{"formula": "tetragonal Cs2 H4 Mg1", "sg": "I4/mmm", "case": "uniaxial strain ∥ [100]: -0.8%", "xc": "r2SCAN meta-GGA", "lowest optical phonon at the zone centre (negative if imaginary) [cm⁻¹]": 61.55}
{"formula": "monoclinic ordered LaP₀.₂₅As₀.₂₅Sb₀.₅", "sg": "P2/m", "case": "uniaxial strain ∥ [001]: -0.5%", "xc": "r2SCAN meta-GGA", "lowest optical phonon at the zone centre (negative if imaginary) [cm⁻¹]": 69.46}